Calculated properties

## WTaGe2Si2 (No. 22)
DFT-PBEsol results
unit cell volume: 352.4 Å³
number of atoms in the cell: 24

## UPdAs2 (No. 129)
PET-OMat-S (machine-learned potential) results
cell volume (Z = 2): 151.8 Å³
volume per atom: 18.97 Å³

## beta-sodium disulphide
revPBE+D3 results
unit-cell volume (8 atoms): 166.4 Å³

## HfZrCAs (No. 123)
DFT-PBE results
unit-cell volume: 66.65 Å³
number of formula units Z: 1
volume per atom: 16.66 Å³

## Sn5GeSi2 (No. 8)
GFN1-xTB (tight binding) results
unit cell volume: 465.8 Å³
number of formula units Z: 2

## TiCuAu8 (C2/m)
MACE-MPA-0 (machine-learned potential) results
unit cell volume: 346.0 Å³
number of atoms in the cell: 20
volume per atom: 17.30 Å³

## GeMoO5 (No. 62)
r2SCAN+rVV10 results
cell volume V: 381.9 Å³
number of atoms in the cell: 28

## Sr2YSnO6 (No. 14)
DFT-r2SCAN results
unit-cell volume (20 atoms): 290.4 Å³
volume per atom: 14.52 Å³

## CsYScThTe2 (No. 99)
DFT-r2SCAN results
unit cell volume (Z = 1): 193.0 Å³

## Au3Al5 (No. 47)
MACE-MPA-0 (machine-learned potential) results
unit cell volume (Z = 1): 131.3 Å³

## Sb6Se6Te2S (No. 8)
MACE-MPA-0+D3(BJ) (machine-learned potential) results
conventional cell volume (Z = 2): 819.5 Å³
volume per atom: 27.32 Å³

## MgCdO2 (No. 166)
LAK results
volume of the conventional unit cell (hexagonal axes): 138.0 Å³
number of atoms in the cell: 12

## Ag24Mg7SnF48 (No. 2)
DFT-r2SCAN results
volume of the unit cell: 1071 Å³
number of atoms in the cell: 80
volume per atom: 13.39 Å³

## ThSb (Fm-3m)
r2SCAN+rVV10 results
unit cell volume: 256.1 Å³
number of formula units Z: 4

## HfTiMoPt (P4mm)
DFT-HSE06 results
volume of the conventional unit cell (Z = 1): 67.27 Å³

## Ti3HfC3N (No. 38)
SevenNet-l3i5 (machine-learned potential) results
volume of the conventional unit cell: 170.7 Å³
number of atoms in the cell: 16
volume per atom: 10.67 Å³

## Sn5Pb4Si (No. 160)
HISS results
volume of the conventional unit cell (hexagonal axes, 30 atoms): 1054 Å³

## Ca2SrHf2O7 (No. 139)
HISS+SOC results
volume of the conventional unit cell: 335.3 Å³
number of formula units Z: 2
volume per atom: 13.97 Å³

## CoNi2Pt (No. 119)
DFT-r2SCAN results
unit cell volume: 95.68 Å³
number of atoms in the cell: 8
volume per atom: 11.96 Å³

## K2PdC2 (No. 164)
DFT-r2SCAN results
cell volume (5 atoms): 119.1 Å³
volume per atom: 23.82 Å³

## W2MoS9 (No. 65)
WC results
conventional cell volume (24 atoms): 654.3 Å³

## InAlP2 (Cm)
DFT-PBE results
unit-cell volume: 188.0 Å³
number of formula units Z: 2

## NbTcSi (No. 189)
DFT-r2SCAN results
conventional cell volume (9 atoms): 132.8 Å³

## rock-salt CdTe (Fm-3m)
CHGNet 0.3.0 (machine-learned potential) results
cell volume: 231.4 Å³
number of atoms in the cell: 8